Q: What does BLYP give for CdMoTeO6 in P-42_1m?
A: The formation enthalpy is -1.57 eV/atom.

Q: What does r2SCAN+rVV10 give for Sb8Se3S9 in P-1?
A: The formation enthalpy is -0.31 eV/atom.

Q: What does PBEsol give for WAu5 in Cmmm?
A: The formation enthalpy is 0.34 eV/atom.

Q: What does MS-PBEl give for Ba2HfOS3 in Immm?
A: The formation enthalpy is -2.34 eV/atom.

Q: What does r2SCAN give for Li5Fe5Ti2O12 in P1?
A: The formation enthalpy is -2.17 eV/atom.

Task: estimate the r2SCAN+rVV10 result for Ag2BeSiSe4 in I-4.
Answer: formation enthalpy -0.47 eV/atom

Task: estimate the r2SCAN result for LuPtAl in Pnma.
Answer: formation enthalpy -1.25 eV/atom

Task: estimate the r2SCAN result for Fe4Zn in Fmmm.
Answer: formation enthalpy 0.00 eV/atom

Task: estimate the r2SCAN+rVV10 result for Sc3HfO in P4/mmm.
Answer: formation enthalpy -1.18 eV/atom

Q: What does PBEsol give for BaAu4Bi4 in I4/m?
A: The formation enthalpy is -0.24 eV/atom.

Q: What does r2SCAN give for FeCuC in P3m1?
A: The formation enthalpy is 0.12 eV/atom.

Q: What does r2SCAN+rVV10 give for SiTe in Cm?
A: The formation enthalpy is 0.03 eV/atom.